DFT results

crystal, symmetry, functional, result
monoclinic vanadium tungsten nitride VWN3, No. 15, DFT-r2SCAN, cell volume 203.4 Å³; number of formula units Z 4
rhombohedral Sn3GeSi4C8, No. 160, DFT-PBEsol, unit-cell volume (hexagonal axes) 602.6 Å³; number of formula units Z 3; volume per atom 12.55 Å³